compound  symmetry  system  functional  remark  result
CaLa2Cu  P4/mmm  -  r2SCAN  -  formation energy -0.03 eV/atom
Mg3HfZr2Ni6  Immm  -  r2SCAN  -  density 7.324 g/cm³; mean distance to the nearest neighbour 2.670 Å; lattice constant a 4.383 Å; lattice constant b 6.183 Å; lattice constant c 13.15 Å; mean distance from Zr to its 8 nearest neighbours 2.690 Å
GaLiGe  P6_3mc, hexagonal  -  r2SCAN  -  bulk modulus 61 GPa
MgLi2GeTe4  I-4, tetragonal  -  AMSET without the carriers' screening of phonons (r²SCAN's bands fitted to HSE06's, with spin-orbit coupling)  -  mobility of holes at 600 K by AMSET 16 cm²/(V s); peak power factor with holes at 600 K by AMSET 9.6 μW/(cm K²); Seebeck coefficient with 10¹⁹ holes per cm³ at 600 K by AMSET 394 μV/K; peak figure of merit with holes at 600 K for an assumed lattice 0.41; mobility of holes at 600 K by AMSET along the second-best axis 15 cm²/(V s); rate at which polar phonons scatter holes in the pure crystal at 600 K 124.3 per ps
Al4NiDy  Cmcm, orthorhombic  -  r2SCAN  -  elastic constant (C11) 192 GPa; elastic constant (C12) 45.4 GPa; elastic constant (C13) 79.0 GPa; elastic constant (C22) 202 GPa; elastic constant (C23) 58.8 GPa; elastic constant (C33) 155 GPa
GaInZn3O6  R3m, rhombohedral  electrons as charge carriers  r²SCAN with spin–orbit coupling  -  Seebeck coefficient at 300 K (doping 1e+18 per cm³) -302 μV/K; Seebeck coefficient at 300 K (doping 1e+19 per cm³) -128 μV/K; Seebeck coefficient at 300 K (doping 1e+20 per cm³) -34 μV/K
rock-salt scandium bismuthide  -  -  r²SCAN with spin–orbit coupling  The undoped crystal's own electrons and holes change the coefficient by 10 μV/K or more up to 10²¹ per cm³ at 300 K, up to 10²¹ at 600 K and up to 10²¹ at 900 K, and the second set's often at heavier doping and lower temperature too. Those values, of which some even have their sign reversed, hang on the overlap, and on giving electrons and holes the same relaxation time. r2SCAN can close a real gap. HSE06 gives these bands no gap  undoped conductivity over relaxation time (300 K) 140 ×10¹⁸ per Ω m s; undoped conductivity over relaxation time (600 K) 140 ×10¹⁸ per Ω m s; undoped conductivity over relaxation time (900 K) 140 ×10¹⁸ per Ω m s
chrysene (C18H12)  -  P = 1 GPa  SCC-DFTB+LJ (tight binding)  doubtful  mean electron effective mass 6.18 m_e
Zn4MgSr5  P4/mmm, tetragonal  -  r2SCAN  -  shear modulus 17.3 GPa; Young's modulus 42.4 GPa; Poisson ratio 0.23; density 3.92 g/cm³; hydrostatic bulk modulus 26.1 GPa; universal anisotropy index 0.35
8H-zinc(II) sulfide  P6_3mc, hexagonal  copper on the zinc site, Wyckoff position 2b at (1/3, 2/3, 0.12)  r²SCAN with HSE06 band edges  -  zero phonon line (electron capture at charge 0) 2.19 eV; relaxation energy (electron capture at charge 0) 0.23 eV; mean phonon energy (electron capture at charge 0) 34 meV; lower bound on the Huang Rhys factor (electron capture at charge 0) 6.8; classical barrier to nonradiative capture (electron capture at charge 0) 4.19 eV; emission peak if radiative (electron capture at charge 0) 1.96 eV
Fm-3m Al(110) on Cmce LaOS(111)  -  -  r²SCAN+rVV10  this method failed a lab check: work of separation  work of separation 1.35 J/m²
Sn3Se4Te2  P-3m1  -  rev-vdW-DF2  doubtful: it relaxed to a cell whose proportions differ from the given one's by over 8%  density of states within about 0.2 eV of the Fermi level 0.299 states/eV per atom
InTiSc2  Cmcm, orthorhombic  -  r2SCAN  -  resistivity times mean free path along worst axis 59.9 ×10⁻¹⁶ Ω m²
CdPa2O6  Immm  -  r2SCAN  -  volume 13.0 Å³/atom
AgPt8Fe2  C2/m, monoclinic  -  r2SCAN  -  states at the Fermi level 0.65 per eV per atom
ZnMgTe2  Pmc2_1, orthorhombic  (100)-plane biaxial strain: +1.2%  PBEsol  -  lowest optical phonon at the zone centre (negative if imaginary) 36.96 cm⁻¹; mean electronic relative permittivity 7.060; long-wavelength refractive index (mean over directions) 2.657